La2MnZnC [P4/mmm] was studied in r2SCAN, where its per-atom electron population of the occupied Zn(3d) states equals 10, its occupied Zn 3d band centre relative to E_F equals -7.14 eV, its per-atom electron population of the occupied C(2p) states equals 3.4 and its occupied C 2p band centre relative to E_F equals -2.39 eV.
Within r2SCAN, TaAlGe (tantalum aluminum germanide) [Fdd2, No. 43] is found to have a modulus of rigidity (G) of 101 GPa, a Young's modulus (Y) of 251 GPa, a Poisson's ratio ν of 0.24, a mass per unit volume of 9.68 g/cm³, a bulk modulus (K) of 157 GPa and a universal elastic anisotropy index of 0.58.
Within PBEsol, a gallium atom occupying a zinc lattice site (Ga_Zn) in Zn2HfO4 (zinc hafnium oxide) [C2/m, No. 12] (1 in every 10 substituted) is found to have a theoretical maximum bandgap in the neighbourhood of the Fermi energy of 2.626 eV and a theoretical energy separation between the highest filled and lowest empty states of 0.000 eV.
A copper vacancy (V_Cu) in TiCuPSe5 [P-1, No. 2] (Wyckoff position 2i (0.04, 0.35, 0.37), at the chemical potential limit that most favours the defect) was studied in r2SCAN+rVV10 with HSE06 band edges (remark: further charges may be stable), where its charge-state 0 formation energy (E_F at the VB maximum) equals 0.56 eV and its charge-state -1 formation energy (E_F at the VB maximum) equals 0.87 eV.
Within r2SCAN, intermetallic ZrNi4Al3 [R-3m, No. 166] is found to have a spectral width of the hyperbolic regime of 0.00 eV and an average imaginary part of the interband relative permittivity (800–2500 nm) of 38.
The (2 0 -1) surface of intermetallic Y3FeNi [C2/m, No. 12] was studied in r2SCAN, where its surface energy per unit area equals 0.93 J/m².
Within r2SCAN, the (112) surface of V20RuSi4C7 [Cmm2] is found to have a surface energy per unit area of 2.64 J/m².
LiCu3ZrSe4 (lithium copper zirconium selenide) [P-43m, No. 215] was studied in r2SCAN, where its energy offset between the first and second valence bands equals 0.00 eV.